Within r²SCAN+rVV10, the potassium lead fluoride K₄PbF₆ (space group R-3c) is found to have a conventional cell volume (hexagonal axes, Z = 6) of 1236 Å³ and a volume per atom of 18.72 Å³.
Within r²SCAN, TaMn6Ir6 (space group Cmmm) is found to have a conventional cell volume of 741.5 Å³ and a number of formula units Z of 4.
Within vdW-DF2, the Mn-Fe compound MnFe₁₅ (space group Pm-3m) is found to have a conventional cell volume of 192.1 Å³ and a number of formula units Z of 1.
Within r²SCAN, the Rb-Hg compound RbHg₃ (space group R-3m) is found to have a conventional cell volume (hexagonal axes) of 1188 Å³ and a number of formula units Z of 9.
Within LDA, the Pt-Cu-Al compound Pt₄CuAl (space group Cm) is found to have a conventional cell volume (72 atoms) of 997.9 Å³.
the tungsten vanadium silicide W₂VSi₆ (space group C222) was studied in r²SCAN, where its conventional cell volume equals 235.4 Å³, its number of formula units Z equals 2 and its volume per atom equals 13.08 Å³.
Within vdW-DF-cx, the Hf-Bi compound HfBi (space group Cmcm) is found to have a conventional cell volume (24 atoms) of 575.8 Å³.
Within r²SCAN, HfTiCN (space group I-4m2) is found to have a conventional cell volume of 176.4 Å³, a number of formula units Z of 4 and a volume per atom of 11.03 Å³.
Within PET-OMAD-S (machine-learned potential), SnCs₂GeI₆ (space group P4/m) is found to have a conventional cell volume (10 atoms) of 423.2 Å³.
Within PBE0, NaFeO₂ (sodium ferrite) (space group Pna2₁) is found to have a conventional cell volume (Z = 4) of 217.8 Å³.
Within GGA-PBEsol, AlGaNP (space group P3m1) is found to have a conventional cell volume of 60.12 Å³ and a number of formula units Z of 1.
Ta2AlC MAX phase (space group P63/mmc) was studied in vdW-DF3-opt2, where its conventional cell volume (8 atoms) equals 114.1 Å³.
Within rev-vdW-DF2, the tantalum platinum sulfide TaPtS₄ (space group P2/m) is found to have a conventional cell volume (Z = 1) of 119.1 Å³.
Within r²SCAN, MoCr3H4 (space group P63/mmc) is found to have a conventional cell volume of 127.7 Å³ and a number of formula units Z of 2.
Within RPBE, Tl₂TeI₆ (space group P2₁/c) (remark: it relaxed far from the starting structure) is found to have a conventional cell volume of 1028 Å³ and a number of formula units Z of 2.
Within GGA-PBEsol, the Rh-Ir-Al compound RhIr₂Al₄ (space group R-3m) is found to have a conventional cell volume (hexagonal axes) of 308.5 Å³ and a number of formula units Z of 3.
In3RhGa2 (space group Immm) was studied in MS-PBEl, where its conventional cell volume equals 240.2 Å³, its number of formula units Z equals 2 and its volume per atom equals 20.02 Å³.
the potassium lead telluride K₈PbTe₆ (space group I-42m) was studied in r²SCAN+rVV10, where its conventional cell volume equals 1100 Å³ and its number of formula units Z equals 2.
Ca₂CuO₃ (dicalcium cuprate) (space group Immm) was studied in PBE+D3, where its conventional cell volume equals 148.4 Å³, its number of formula units Z equals 2 and its volume per atom equals 12.37 Å³.
the sodium cadmium tin sulfide Na₂CdSnS₄ (space group C2) was studied in AM05, where its conventional cell volume equals 432.6 Å³ and its number of atoms in the cell equals 16.
Within r²SCAN, the Ba-Pd-Zn compound Ba₃PdZn₂ (space group Pnma) is found to have a conventional cell volume (24 atoms) of 851.5 Å³.
Zr₂Si₄CGe₅ (space group P3m1) was studied in r²SCAN, where its conventional cell volume equals 230.9 Å³ and its number of formula units Z equals 1.
Within GGA-PBEsol, Pd2Au6Al (space group C2/m) is found to have a conventional cell volume of 289.9 Å³ and a number of atoms in the cell of 18.
Within GGA-PBEsol, Ge2HfSnO6 (space group P4/m) is found to have a conventional cell volume (10 atoms) of 125.4 Å³ and a volume per atom of 12.54 Å³.
the La-Ag-Al compound La₂Ag₂Al (space group Immm) was studied in LDA, where its conventional cell volume (10 atoms) equals 241.1 Å³.
FePt3 (space group P4/mmm) was studied in SevenNet-0 (machine-learned potential), where its conventional cell volume equals 58.49 Å³ and its number of formula units Z equals 1.
Within HSE, Ag₂SiSe₃ (space group Cmc2₁) is found to have a conventional cell volume (24 atoms) of 601.6 Å³.
Within r²SCAN+rVV10, C₁₈H₂₂CuN₄O₈S₂ (space group P-1) is found to have a conventional cell volume (55 atoms) of 486.2 Å³ and a volume per atom of 8.840 Å³.
SnCd₂K₂Rb₂Si (space group Amm2) was studied in r²SCAN, where its conventional cell volume equals 600.5 Å³, its number of formula units Z equals 2 and its volume per atom equals 37.53 Å³.
Ti₂HfCN₂ (space group I4mm) was studied in GGA-PBE, where its conventional cell volume (12 atoms) equals 127.4 Å³ and its volume per atom equals 10.62 Å³.
the La-Zn compound LaZn₄ (space group Cmcm) was studied in r²SCAN, where its conventional cell volume equals 387.0 Å³ and its number of atoms in the cell equals 20.
the cesium silver aluminum fluoride Cs₂AgAlF₆ (space group Fm-3m) was studied in GGA-PBEsol, where its conventional cell volume (40 atoms) equals 646.3 Å³.